Calculated properties

B2 Mn1 Mo4 Si1 (space group #140); DFT-r2SCAN; B quadrupolar coupling magnitude 0.459 MHz; frequency of the uppermost B NQR line 0.261 MHz
Bi1 Mg1 Rb1 Te3 (space group #11); r²SCAN+rVV10; Bi quadrupolar coupling magnitude 98.4 MHz; frequency of the uppermost Bi NQR line 16.4 MHz; electric field gradient Vzz at Mg -0.48 ×10²¹ V/m²; asymmetry parameter of the electric field gradient at Mg 0.92; Mg quadrupolar coupling magnitude 2.30 MHz; frequency of the uppermost Mg NQR line 0.617 MHz